DFT results

SrCa2In2N4 (C2/c, #15) | r²SCAN | magnetic moment 0.0 μB/atom
ZnNiOS (P63mc) | r²SCAN | magnetic moment 0.0 μB/atom